Calculated properties

## hexagonal Bi$_3$(TeO$_6$)(BO$_3$) (P6$_3$), $\mathrm{Co_{Te}}$ center
hybrid DFT (HSE06) results
(3-/4-) thermodynamic transition level above the valence band edge: 2.56 eV
(3-/4-) thermodynamic transition level below the conduction band edge: 1.47 eV

## BaAgAuBi2 (P21/m)
r2SCAN+rVV10 results
imaginary dielectric function ε$_2$ (interband only) at 3 eV: 12
imaginary dielectric function ε$_2$ (interband only) at 5 eV: 6.6

## amorphous Ti85Pb8Nb7 oxide
r2SCAN+rVV10 results
remark: a learned potential made the glass; this method failed its lab check; its conductivities tend to be low
thermal conductivity (Allen-Feldman, 100 K): 0.479 W/mK
thermal conductivity (Allen-Feldman, 150 K): 0.709 W/mK
thermal conductivity (Allen-Feldman, 200 K): 0.876 W/mK
thermal conductivity (Allen-Feldman, 250 K): 0.995 W/mK
thermal conductivity (Allen-Feldman, 400 K): 1.19 W/mK
thermal conductivity (Allen-Feldman, 500 K): 1.25 W/mK

## orthorhombic K$_2$LiTiP$_2$ (Ibam)
hybrid DFT (HSE06) results
magnitude of the largest Ti magnetic moment within atomic spheres: 0.79 μ_B

## orthorhombic Ce$_2$Ni$_2$Zn (Immm)
DFT (r2SCAN) results
Ce 5d PDOS at E$_F$ (states/eV/Ce atom): 0.63
Ce 4f PDOS at E$_F$ (states/eV/Ce atom): 1.94
Ni 3d PDOS at E$_F$ (states/eV/Ni atom): 0.34
Zn 3d PDOS at E$_F$ (states/eV/Zn atom): 0.014

## rhombohedral SrMg$_2$Zn$_2$Ge$_2$ (R$\bar{3}$m)
DFT (r2SCAN) results
E$_f$: -0.30 eV per atom

## cubic Ra$_2$LuReO$_6$ (Fm$\bar{3}$m)
DFT (r2SCAN) results
magnetic moment per atom: 0.00 μB per atom

## tetragonal Ag$_8$Si (I4/mmm)
DFT (r2SCAN) results
zz component of the Si electric-field-gradient tensor in its principal axis system: -0.11 ×10²¹ V/m²
η$_Q$(Si): 0.00